Computed values

r²SCAN+rVV10 predicts that KLaNb6Cl18 (R3) has an E above hull of 0.0 meV atom⁻¹, an E_coh of 4.53 eV atom⁻¹ and a ρ_calc of 3.55 g/cm3.
r²SCAN+rVV10 gives As3Ca5 (P63/mcm) an E above hull of 0.0 meV atom⁻¹, an E_coh of 3.86 eV atom⁻¹ and a ρ_calc of 3.39 g/cm3. Experimentally, it has a density of 3.42 g/cm³ (Mn5Si3 type, X-ray density, X-ray diffraction).
r²SCAN+U predicts that Co3La2O9Sr (C2/c) has an E above hull of 22 meV atom⁻¹ and a ρ_calc of 6.48 g/cm3.
r²SCAN gives O4PtRb4 (C2/m) an E above hull of 0.0 meV atom⁻¹, an E_coh of 3.45 eV atom⁻¹, a ρ_calc of 5.22 g/cm3 and a formation enthalpy with spin-orbit coupling of -1.237 eV atom⁻¹.
r²SCAN+rVV10 gives Br7Nb3Se (P3m1) an E above hull of 0.0 meV atom⁻¹, an E_coh of 4.19 eV atom⁻¹ and a ρ_calc of 5.37 g/cm3.
r²SCAN+rVV10 predicts that NaTlHgS2 (C2/m) has an E above hull of 67 meV atom⁻¹, an E_coh of 2.64 eV atom⁻¹, a ρ_calc of 6.19 g/cm3 and a formation enthalpy with spin-orbit coupling of -0.553 eV atom⁻¹.
r²SCAN+rVV10 gives CeS4SbTl2 (Imma) an E above hull of 49 meV atom⁻¹, an E_coh of 4.02 eV atom⁻¹, a ρ_calc of 6.24 g/cm3 and a formation enthalpy with spin-orbit coupling of -0.963 eV atom⁻¹.
r²SCAN+U+rVV10 predicts that CuSO4 (P21/m) has an E above hull of 107 meV atom⁻¹ and a ρ_calc of 3.64 g/cm3. As measured, CuSO4 (chalcocyanite, Pnma) has a density of 3.89 g/cm³ (calculated from the cell, X-ray cell).
r²SCAN predicts that Li2NaO4Tc (I-42m) has an E above hull of 69 meV atom⁻¹, an E_coh of 4.60 eV atom⁻¹ and a ρ_calc of 3.54 g/cm3.
r²SCAN+rVV10 predicts that CdCl5CsRb2 (I4/mcm) has an E above hull of 28 meV atom⁻¹, an E_coh of 3.18 eV atom⁻¹ and a ρ_calc of 3.46 g/cm3.
r²SCAN+rVV10 predicts that HfI6Na2 (R-3) has an E above hull of 0.0 meV atom⁻¹, an E_coh of 3.19 eV atom⁻¹, a ρ_calc of 4.86 g/cm3 and a formation enthalpy with spin-orbit coupling of -1.215 eV atom⁻¹.
r²SCAN+rVV10 predicts that ordered CsLaTe0.5S1.5 (P3m1) has an E above hull of 20 meV atom⁻¹, an E_coh of 4.79 eV atom⁻¹, a ρ_calc of 4.61 g/cm3 and a formation enthalpy with spin-orbit coupling of -2.066 eV atom⁻¹.
r²SCAN gives Pb4Zr3TiO12 (P1) an E above hull of 35 meV atom⁻¹, an E_coh of 6.02 eV atom⁻¹, a ρ_calc of 7.92 g/cm3 and a formation enthalpy with spin-orbit coupling of -2.597 eV atom⁻¹.
r²SCAN+rVV10 predicts that AgAu2F12 (P-1) has an E above hull of 0.0 meV atom⁻¹, an E_coh of 2.53 eV atom⁻¹, a ρ_calc of 5.97 g/cm3 and a formation enthalpy with spin-orbit coupling of -1.135 eV atom⁻¹.
r²SCAN+U gives CrHfO6Sn (P-31c) an E above hull of 147 meV atom⁻¹, a ρ_calc of 7.37 g/cm3 and a formation enthalpy with spin-orbit coupling of -2.498 eV atom⁻¹.
r²SCAN predicts that O8PuRb3Y3 (R-3m) has an E above hull of 29 meV atom⁻¹, an E_coh of 5.76 eV atom⁻¹, a ρ_calc of 5.39 g/cm3 and a formation enthalpy with spin-orbit coupling of -3.056 eV atom⁻¹.